Simulation summary

SrNiO3 (space group P63mc) by r2SCAN+U -> Fröhlich polaron constant α of conduction electrons 3.50, electron polaron binding energy 133 meV, polaron mass for electrons 3.7 m_e, hole Fröhlich parameter α_h 3.61, E_bind of the hole polaron 136 meV, polaron mass for holes 4.3 m_e
Ba2SrAl2P4 (space group C2/m) by r2SCAN+rVV10 and r2SCAN -> Fröhlich polaron constant α of conduction electrons 0.900, electron polaron binding energy 28 meV, polaron mass for electrons 0.43 m_e, hole Fröhlich parameter α_h 1.15, E_bind of the hole polaron 36 meV, polaron mass for holes 0.84 m_e
Cs2HfF6 (space group P-3m1) by r2SCAN meta-GGA -> Fröhlich polaron constant α of conduction electrons 6.17, effective longitudinal optical phonon frequency 30 meV
rhombohedral MgGe(BO₃)₂ (space group No. 148) by r2SCAN meta-GGA -> Fröhlich polaron constant α of conduction electrons 2.82, electron polaron binding energy 254 meV, polaron mass for electrons 2.1 m_e, hole Fröhlich parameter α_h 3.82, E_bind of the hole polaron 354 meV, polaron mass for holes 6.2 m_e
Pm2O3 (space group C2/m) by r2SCAN meta-GGA -> Fröhlich polaron constant α of conduction electrons 3.45, electron polaron binding energy 202 meV, polaron mass for electrons 2.8 m_e, effective longitudinal optical phonon frequency 55 meV
monoclinic BaSe₂ (space group No. 15) by r2SCAN+rVV10 and r2SCAN -> Fröhlich polaron constant α of conduction electrons 1.18, electron polaron binding energy 20 meV, polaron mass for electrons 0.33 m_e, hole Fröhlich parameter α_h 2.77, E_bind of the hole polaron 47 meV, polaron mass for holes 2.9 m_e
MoO₃-II by r2SCAN+rVV10 and r2SCAN -> Fröhlich polaron constant α of conduction electrons 1.98, electron polaron binding energy 165 meV, polaron mass for electrons 2.0 m_e, hole Fröhlich parameter α_h 2.53, E_bind of the hole polaron 213 meV, polaron mass for holes 3.7 m_e
cubic Cs₂MgFe(CN)₆ (space group No. 225) by r2SCAN meta-GGA -> Fröhlich polaron constant α of conduction electrons 9.99, hole Fröhlich parameter α_h 13.6, effective longitudinal optical phonon frequency 19 meV
monoclinic La₂Si₂O₇ (space group No. 12) by r2SCAN meta-GGA -> Fröhlich polaron constant α of conduction electrons 2.85, electron polaron binding energy 187 meV, polaron mass for electrons 1.3 m_e, effective longitudinal optical phonon frequency 63 meV
InGeSe (space group R-3m) by r2SCAN+rVV10 and r2SCAN -> Fröhlich polaron constant α of conduction electrons 0.102, electron polaron binding energy 2.5 meV, polaron mass for electrons 0.059 m_e, hole Fröhlich parameter α_h 0.238, E_bind of the hole polaron 5.7 meV, effective longitudinal optical phonon frequency 24 meV
Mg2SeS (space group R-3m) by r2SCAN meta-GGA -> Fröhlich polaron constant α of conduction electrons 1.27, electron polaron binding energy 57 meV, polaron mass for electrons 0.42 m_e, hole Fröhlich parameter α_h 2.08, E_bind of the hole polaron 95 meV, polaron mass for holes 1.3 m_e
cubic HoHO (space group No. 216) by r2SCAN meta-GGA -> Fröhlich polaron constant α of conduction electrons 1.62, electron polaron binding energy 144 meV, polaron mass for electrons 0.85 m_e, hole Fröhlich parameter α_h 2.58, E_bind of the hole polaron 232 meV, polaron mass for holes 2.8 m_e
tetragonal BPSe₄ (space group No. 82) by r2SCAN meta-GGA -> Fröhlich polaron constant α of conduction electrons 0.479, electron polaron binding energy 20 meV, polaron mass for electrons 1.2 m_e, hole Fröhlich parameter α_h 0.319, E_bind of the hole polaron 14 meV, polaron mass for holes 0.49 m_e
orthorhombic Cs₂PdAs₂ (space group No. 63) by r2SCAN+rVV10 and r2SCAN -> Fröhlich polaron constant α of conduction electrons 1.72, electron polaron binding energy 20 meV, polaron mass for electrons 1.0 m_e, hole Fröhlich parameter α_h 2.82, E_bind of the hole polaron 33 meV, polaron mass for holes 2.7 m_e
AgGaSnS4 (space group I-4) by r2SCAN+rVV10 and r2SCAN -> Fröhlich polaron constant α of conduction electrons 0.584, electron polaron binding energy 18 meV, polaron mass for electrons 0.28 m_e, effective longitudinal optical phonon frequency 31 meV
triclinic ZnGaAlTeSe₃ (space group No. 1) by r2SCAN+rVV10 and r2SCAN -> Fröhlich polaron constant α of conduction electrons 0.412, electron polaron binding energy 13 meV, polaron mass for electrons 0.22 m_e, hole Fröhlich parameter α_h 0.751, E_bind of the hole polaron 24 meV, effective longitudinal optical phonon frequency 31 meV